{"compound": "orthorhombic Si2N2O(100)/fcc Al(111)", "method": "r²SCAN+rVV10", "remark": "this method missed its lab check", "static permittivity of the film along the normal": 5.45}